HSE06 + SOC predicts that Ga<sub>4</sub>CdAs<sub>4</sub>S (R3m, rhombohedral) has a ratio of a-axis electrical conductivity to relaxation time at 600 K without doping of 3.2e-05 ×10¹⁸ per Ω m s, a ratio of a-axis electrical conductivity to relaxation time at 900 K without doping of 0.0026 ×10¹⁸ per Ω m s, an intrinsic σ/τ along c at 600 K of 2.4e-05 ×10¹⁸ per Ω m s and an intrinsic σ/τ along c at 900 K of 0.0019 ×10¹⁸ per Ω m s. r²SCAN + SOC gives BaCuScTeSe2 (Cmcm) (remark: The undoped crystal's own electrons and holes change the coefficient by 10 μV/K or more up to 10¹⁸ per cm³ at 600 K and up to 10¹⁹ at 900 K, and the second set's often at heavier doping and lower temperature too. Those values hang on the gap, and on giving electrons and holes the same relaxation time. r2SCAN usually makes a gap too narrow. HSE06 gives these bands a gap of 0.93 eV) an intrinsic σ/τ along c at room temperature of 8.7e-05 ×10¹⁸ per Ω m s, an intrinsic σ/τ along c at 600 K of 0.030 ×10¹⁸ per Ω m s and an intrinsic σ/τ along c at 900 K of 0.27 ×10¹⁸ per Ω m s. r²SCAN + SOC predicts that marcasite-type RuAs<sub>2</sub> (Pnnm, orthorhombic) (remark: The undoped crystal's own electrons and holes change the coefficient by 10 μV/K or more up to 10¹⁸ per cm³ at 600 K and up to 10²⁰ at 900 K, and the second set's often at heavier doping and lower temperature too. Those values hang on the gap, and on giving electrons and holes the same relaxation time. r2SCAN usually makes a gap too narrow. HSE06 gives these bands a gap of 0.97 eV) has an intrinsic conductivity per unit relaxation time (σ/τ) at room temperature of 5e-05 ×10¹⁸ per Ω m s, an intrinsic conductivity per unit relaxation time (σ/τ) at T = 600 K of 0.045 ×10¹⁸ per Ω m s and an intrinsic conductivity per unit relaxation time (σ/τ) at T = 900 K of 0.59 ×10¹⁸ per Ω m s. r²SCAN + SOC predicts that ZnCaBaTe<sub>3</sub> (Cmcm, orthorhombic) has an intrinsic conductivity per unit relaxation time (σ/τ) at T = 900 K of 0.00064 ×10¹⁸ per Ω m s.